First-principles data

[DFT (r2SCAN)] PtFeP (space group P4/nmm): average volume per atom = 13.1 Å^3/atom
[DFT (PBEsol)] NiCoYAs₂ (space group P4/nmm): average volume per atom = 15.3 Å^3/atom